Computed values

crystal & space group & method & remark & result \\
\hline
F$_5$InTi & #71 & r²SCAN+U & elastically unstable & elastic stiffness constant C$_{11}$ 135 GPa; elastic stiffness constant C$_{12}$ 22.6 GPa; elastic stiffness constant C$_{13}$ 3.4 GPa; elastic stiffness constant C$_{22}$ 38.6 GPa; elastic stiffness constant C$_{23}$ 12.4 GPa; elastic stiffness constant C$_{33}$ 64.3 GPa \\
K$_3$PaPb$_2$S$_6$ & #12 & r²SCAN+rVV10 & - & zz component of the Pb electric-field-gradient tensor in its principal axis system 0.45 ×10²¹ V/m²; asymmetry parameter of the electric field gradient at Pb 0.86; zz component of the Pa electric-field-gradient tensor in its principal axis system 8.63 ×10²¹ V/m²; asymmetry parameter of the electric field gradient at Pa 0.03 \\